BaAg2SnS4 (I222); AMSET without the carriers' screening of phonons (r²SCAN's bands fitted to HSE06's, with spin-orbit coupling); mobility of electrons at 900 K by AMSET 15 cm²/(V s); peak power factor with electrons at 900 K by AMSET 2.9 μW/(cm K²); Seebeck coefficient with 10¹⁹ electrons per cm³ at 900 K by AMSET -295 μV/K; peak figure of merit with electrons at 900 K for an assumed lattice 0.23; mobility of electrons at 900 K by AMSET along the second-best axis 14 cm²/(V s); rate at which polar phonons scatter electrons in the pure crystal at 900 K 309.1 per ps
tetragonal Mg$_{5}$Te$_{4}$S (I$\bar{4}$, no. 82), temperature: 900, bands: hse06, carriers: electrons, doping: 19; AMSET without the carriers' screening of phonons (r²SCAN's bands fitted to HSE06's, with spin-orbit coupling); mobility of electrons at 900 K by AMSET 38 cm²/(V s); mobility of electrons at 900 K by AMSET along the second-best axis 37 cm²/(V s); share of polar phonons in the pure crystal's scattering of electrons at 900 K 95 %; rate at which polar phonons scatter electrons in the pure crystal at 900 K 174.1 per ps; mobility with 10¹⁹ electrons per cm³ at 900 K by AMSET 31 cm²/(V s); conductivity with 10¹⁹ electrons per cm³ at 900 K by AMSET 50 S/cm